compound  space group  case  functional  remark  result
Pb(110)/KYS2(10-14) interface  -  -  r2SCAN+rVV10  this method failed a lab check: work of separation  work of separation 0.391 J m⁻²
C13H13N3O6  P-1  -  r2SCAN+rVV10  -  ΔE_hull 383 meV atom⁻¹; cohesive energy (E_coh) 4.85 eV/atom; volumetric mass density 1.61 g/cm³
Tl3Bi2AsTe6  C2/m  -  r2SCAN+rVV10  -  ΔE_hull 14 meV atom⁻¹; cohesive energy (E_coh) 2.78 eV/atom; volumetric mass density 7.81 g/cm³; formation energy with SOC -0.201 eV/atom
NiPt3  P4/mmm  -  DFT-PBEsol  -  a-axis resistivity at room temperature 7.5 μΩ·cm; c-axis resistivity at room temperature 8.3 μΩ·cm
LaZn3Ga2  C2/m  -  DFT-r2SCAN  -  mean imaginary part of the interband dielectric function from 800 to 2500 nm 38
Rh2MnIn  Fm-3m  -  DFT-r2SCAN  -  interband ε_2 at 0.5 eV 54; interband ε_2 at 0.75 eV 41; interband ε_2 at 1 eV 33; interband ε_2 at 1.25 eV 33; interband ε_2 at 1.5 eV 27; interband ε_2 at 2 eV 18
Ti9Hg2B16  P-3m1  -  DFT-r2SCAN  -  volumetric mass density 6.36 g/cm³; signed distance to the hull of all other phases (positive above) 7 meV atom⁻¹; cohesive energy (E_coh) 6.26 eV/atom; DOS at the Fermi level 0.15 per eV per atom
Pm(SeO3)F  P21/m  -  DFT-HSE06  4f levels left out  calculated min. direct gap 5.67 eV
ordered Al0.5Ga0.5Pd  Cmcm  -  r2SCAN+SOC  -  average DOS within approximately ±0.2 eV of the Fermi level 0.300 states/eV per atom
2H-TaSe2  P63/mmc  -  r2SCAN+rVV10 shifted to the HSE06 gap  -  n(0) 4.96; optical dielectric constant 24.6; real part of the complex refractive index at 589 nm 2.82; long-wavelength refractive-index anisotropy 1.928; 589 nm birefringence 0.538; photon energy at which the direct absorption coefficient reaches 1 μm⁻¹ 0.52 eV
orthorhombic Ba2SiO4  Pnma  K on the Ba site (K_Ba), site 4c at 0.34 0.25 0.92  r2SCAN with HSE06 band edges  further charges may be stable  300 K emission peak width (FWHM) for capture of a CBM electron by the 0 charge state 0.71 eV
Hg0.367Pb0.633Te  Fm-3m  random solid solution  r2SCAN+rVV10  -  average nearest-neighbor distance d(Pb–Te) 3.25 Å; average nearest-neighbor distance d(Hg–Te) 3.17 Å
Zn8S2TeSe5  Pm  -  DFT-PBEsol  -  volumetric mass density 5.176 g/cm³; nearest-neighbor distance averaged over all atoms 2.403 Å; cell parameter a 6.884 Å; unit-cell edge length b 3.981 Å; length of lattice vector c 13.20 Å; ∠(a, c) of the conventional cell 100.1 °
InAl5As5Sb  Cm  neutral missing As atom (v_As) (site 1 of 5), 36-atom cell  DFT-HSE06  -  calculated widest band gap in the vicinity of the Fermi level 0.509 eV; calculated HOMO-LUMO energy gap ΔE_HL 0.000 eV
Th2CoNiSi4  Amm2  -  DFT-r2SCAN  -  free-carrier plasma energy without interband screening 3.34 eV; lowest of the three principal unscreened plasma energies 3.04 eV; energy of the lowest plasmon mode 16.66 eV; solar absorptance of an opaque sample 44 %; daylight transmission at 10 nm thickness 25 %; hyperbolic window width 0.00 eV
CuSi2P3  Cc  (010) slab  DFT-r2SCAN  -  surface energy σ 0.92 J m⁻²
LuCuW2O8  P2/c  -  DFT-r2SCAN  -  splitting of the top two valence bands 0.18 eV
Zr2ZnIn5  Pbam  -  DFT-r2SCAN  -  CIELAB lightness L* 80; a* coordinate in CIELAB color space -6; colour coordinate b* -2; CIELAB chroma C* 6
InAsS  P21/m  -  r2SCAN + spin-orbit coupling  The undoped crystal's own electrons and holes change the coefficient by 10 μV/K or more up to 10²⁰ per cm³ at 300 K, up to 10²⁰ at 600 K and up to 10²⁰ at 900 K, and the second set's often at heavier doping and lower temperature too. Those values, of which some even have their sign reversed, hang on the overlap, and on giving electrons and holes the same relaxation time. r2SCAN can close a real gap. HSE06 gives these bands no gap  undoped thermopower S at room temperature with relaxation time inversely proportional to the DOS 48 μV K⁻¹; undoped thermopower S at 600 K with relaxation time inversely proportional to the DOS 48 μV K⁻¹; undoped thermopower S at 900 K with relaxation time inversely proportional to the DOS 42 μV K⁻¹
BaAuSn3  I4mm  -  DFT-r2SCAN  -  number of 5p electrons per tin atom in filled states 2.9; occupied Sn 5p band centre relative to E_F -3.12 eV
YPt4Zn  F-43m  -  DFT-r2SCAN  -  bare plasma frequency ω_pl 4.28 eV; √⟨v_F²⟩ 6.08 ×10⁵ m/s; figure of merit ρ_0λ 16.7 ×10⁻¹⁶ Ω m²
Mg6CdZnO8  P4/mmm  holes  HSE06 + spin-orbit coupling  -  Seebeck coefficient α for a doping density of 1e+18/cm³ at 900 K 605 μV K⁻¹; Seebeck coefficient α for a doping density of 1e+19/cm³ at 900 K 407 μV K⁻¹; Seebeck coefficient α for a doping density of 1e+20/cm³ at 900 K 209 μV K⁻¹; Seebeck coefficient α for a doping density of 1e+21/cm³ at 900 K 40 μV K⁻¹
A-type Dy2O3  -  -  DFT-PBEsol  -  average DOS within approximately ±0.2 eV of the Fermi level 2.359 states/eV per atom; spin polarization P close to the Fermi level -100 %; largest single-site spin moment (m_max) 4.827 μB
Tl3Sc3HfS8  R-3m  -  r2SCAN shifted to the HSE06 gap  -  calculated onset–gap separation (E_onset − E_gap) 1.11 eV; photon energy at which the direct absorption coefficient reaches 10 μm⁻¹ 3.09 eV; direct absorption coefficient at 589 nm 0.050 per μm; theoretical maximum power conversion efficiency of a 0.5 μm thick solar cell from direct absorption 6.2 %
LaZnPO  P4/nmm  Ni on the Zn site (Ni_Zn)  r2SCAN with HSE06 band edges  further charges may be stable  300 K emission peak width (FWHM) for capture of a VBM hole by the -1 charge state 0.28 eV
SrHCl  P4/nmm  -  DFT-r2SCAN  -  mean onsite force constant of the strontium atoms 85 N/m; mean onsite force constant of the hydrogen atoms 46 N/m; mean onsite force constant of the chlorine atoms 50 N/m
P2Se  Cm  -  DFT-HSE06  -  calculated band gap 1.05 eV
BaZnS2  Pnma  CB electrons  HSE06 + spin-orbit coupling  -  Seebeck coefficient α for a doping density of 1e+18/cm³ at room temperature -395 μV K⁻¹; Seebeck coefficient α for a doping density of 1e+19/cm³ at room temperature -206 μV K⁻¹; Seebeck coefficient α for a doping density of 1e+20/cm³ at room temperature -66 μV K⁻¹
Nb2Cr4Si5  Ibam  -  DFT-r2SCAN  -  elastic shear modulus 129 GPa; Young's modulus (Y) 309 GPa; Poisson ratio (ν) 0.19; volumetric mass density 6.15 g/cm³; inverse volume compressibility 167 GPa; elastic anisotropy index Aᵁ 0.07
Li4TiTe3O12  P2  -  DFT-r2SCAN  -  V_zz at the Ti nucleus -2.95 ×10²¹ V/m²; EFG asymmetry parameter η at the Ti site 0.67; modulus of the titanium nuclear quadrupole coupling e²Qq/h 17.6 MHz; maximum titanium nuclear quadrupole resonance (NQR) frequency 3.60 MHz
Sr3Sc2O6  I4/mmm  -  DFT-r2SCAN  -  CBM effective mass 1.31 m0
InGeO3  P-31m  at 600 K  DFT-r2SCAN  -  cubic-to-harmonic force ratio in percent at classical thermal displacements 22; four-phonon scattering as a percentage of all scattering of heat-carrying phonons 10; coherence contribution to lattice thermal conductivity in percent 3